Computed values

1. orthorhombic ZrMn$_{2}$GeC (No. 63): DFT (r2SCAN) absolute value of the nuclear quadrupole coupling constant of manganese 44.1 MHz, max. NQR freq. (Mn) 12.1 MHz, electric field gradient V$_{zz}$ at Ge -7.92 ×10²¹ V/m², EFG asymmetry parameter η at the Ge site 0.84, absolute value of the nuclear quadrupole coupling constant of germanium 37.5 MHz, max. NQR freq. (Ge) 5.88 MHz
2. Sr2BiInTe5 (Cmc21): r2SCAN+rVV10 absolute value of the nuclear quadrupole coupling constant of indium 130 MHz, max. NQR freq. (In) 20.3 MHz